| compound | space group | case | method | remark | result |
|---|---|---|---|---|---|
| PrZr2F11 | Ibam | - | r2SCAN meta-GGA | - | electron effective mass 3.10 m_0 |
| Tb11Pd4In9 | Cmmm | - | r2SCAN meta-GGA | - | indium 5p occupation number per atom 2.3; mean energy of the filled indium 5p states measured from the Fermi level -2.15 eV |
| NdVO4 | I41/amd | - | r²SCAN+D4 | - | highest zone-center phonon frequency with LO-TO splitting 960 cm^-1 |
| YGaN2 | P3m1 | - | DFT-LDA | - | theoretical direct gap Eg,dir 1.790 eV |
| CaSc3Ni8 | R3m | - | r2SCAN meta-GGA | - | bulk modulus 140 GPa |
| Cmcm TiSi2(021) on R-3m RbDyO2(10-14) | - | - | r²SCAN+rVV10 | - | smallest cross-interface atomic separation 1.76 Å; interfacial dipole energy 3.90 eV |
| Pt2Sc2O7 | Fd-3m | - | derived from HSE06, and from the study of doping limits (r²SCAN, against HSE06's band edges) | - | energy difference between the n-type and p-type doping limits 2.77 eV |
| Hf3Ti3CoAs2 | P-62m | - | r2SCAN meta-GGA | - | Im ε_inter at ħω = 0.5 eV 62; Im ε_inter at ħω = 0.75 eV 42; Im ε_inter at ħω = 1 eV 28; Im ε_inter at ħω = 1.25 eV 36; Im ε_inter at ħω = 1.5 eV 28; Im ε_inter at ħω = 2 eV 18 |
| InDyO3 | Ia-3 | random alloy | r2SCAN meta-GGA | - | formation energy -2.85 eV atom⁻¹ |
| lithium monoarsenide (LiAs) | P2_1/c | conduction electrons | HSE06 + spin-orbit coupling | - | max. power factor/τ (Seebeck magnitude ≥ 100 μV/K, T = 300 K) 6.5 ×10¹⁰ W/(m K² s); max. power factor/τ (Seebeck magnitude ≥ 100 μV/K, T = 600 K) 22 ×10¹⁰ W/(m K² s) |
| Sr3Fe2GaO9 | P-3m1 | - | r²SCAN+U | - | ħω_p (intraband, unscreened) 1.77 eV; lowest unscreened intraband plasma energy over electric-field directions 1.51 eV; lowest plasmon energy ħω_pl 4.28 eV; transparency window width above the plasmon energy 0.00 eV; solar absorptance of an opaque sample 66 %; visible light transmission (VLT) through a 10 nm film 65 % |
| Y0.9Ti0.1O0.94N0.4/monolayer WSe2 interface | - | - | r²SCAN with hybrid band edges | a learned potential made the glass; this method failed its lab check | conduction band offset of the insulator with respect to the semiconductor 2.295 eV; valence band offset of the semiconductor with respect to the insulator -0.026 eV |